Computed values

We ran HISS on the (001) intermetallic BaPdIn surface (space group C2/m, No. 12) (thickness t = 17.1 Å) and found that its theoretical electronic band gap is 0.00 eV.
When KAuCO3 (space group Ibca, No. 73) is calculated with r²SCAN, the ΔHf is -1.35 eV/atom.